Simulation summary

compound  symmetry  system  functional  remark  formation energy at the VBM for charge state 0 [eV]  formation energy at the VBM for charge state -1 [eV]
Y₂(CO₃)₃  I2₁3, cubic  Ca_Y, in the growth that favours it most  r2SCAN with HSE06 band edges  further charges may be stable  1.35  3.53